DFT results

Task: estimate the r²SCAN result for SrBaNa<sub>2</sub>B<sub>2</sub>O<sub>6</sub> (space group C2/m) (C2/m-type order, 60% pairs of dissimilar atoms).
Answer: mass per unit volume 4.191 g/cc, ⟨d<sub>NN</sub>⟩ 1.752 Å, a-axis length 13.94 Å, b lattice parameter 5.476 Å, c 9.377 Å and angle between the a and c axes of the conventional cell 120.7 deg

Task: estimate the r²SCAN result for VN (space group I4/mmm).
Answer: mass per unit volume 6.04 g/cc, formation energy ΔE<sub>cp</sub> relative to the most competing phases 132 meV per atom, E<sub>coh</sub> per atom 5.95 eV/atom and DOS at the Fermi level 0.68 per eV per atom
Experiment gives VN (cubic, Fm-3m) a density of 6.11 g/cm³. Experiment gives VN (rock-salt, Fm-3m) a cohesive energy of 6.25 eV per atom.

Q: What does r2SCAN+rVV10 give for PuCeNa<sub>2</sub>Se<sub>4</sub> (space group P2/m)?
A: The mass per unit volume is 5.76 g/cc.

Task: estimate the GGA-PBEsol result for Re3TcC2 (space group Pmn21).
Answer: mass per unit volume 16.64 g/cc, formation energy ΔE<sub>cp</sub> relative to the most competing phases -4 meV per atom and DOS at the Fermi level 0.26 per eV per atom